Ba₄Fe₄O₁₁ (No. 65) | DFT-r2SCAN | unit cell volume (38 atoms): 502.4 Å³